DFT (r2SCAN) run on Am₂RaK₂O₇ (space group I4/mmm) finished: electron mass (in the ab plane) = 2.6 m_e
DFT (r2SCAN) run on BaAgS₂O₈ (space group P1̄) finished: electron mass (at 8° from a) = 7.9 m_e, electron mass (at 18° from c) = 15 m_e
r2SCAN+rVV10 run on PrGdCl3 (space group C2/m) finished: electron mass (along b) = 1.8 m_e, electron mass (along c) = 6.8 m_e, electron mass (normal to the bc plane) = 16 m_e
r2SCAN+rVV10 run on CsSb₄O₆Cl (space group P6/mmm) finished: electron mass (in the ab plane) = 0.70 m_e, electron mass (along c) = 2.8 m_e
r2SCAN+rVV10 run on C₂H₇NO₂S (space group P2₁/c) finished: electron mass (along c) = 0.68 m_e, electron mass (normal to the bc plane) = 1.0 m_e, electron mass (along b) = 1.1 m_e